First-principles data

Crystal  Space group  Functional  Remark  Result
CuLu2O4  I4/mmm  DFT (r2SCAN)  -  energy above hull 78 meV/atom; cohesive energy 6.32 eV/atom; density 9.67 g/cm³
Ag3MgSr2  Cm  DFT (r2SCAN)  metallic, and in good metals electrons carry most of the heat  bulk over shear modulus 2.58; longitudinal sound speed 3.31 km/s; transverse sound speed 1.68 km/s; mean sound speed 1.88 km/s; Debye temperature 187 K; minimum lattice thermal conductivity 0.42 W/(m K)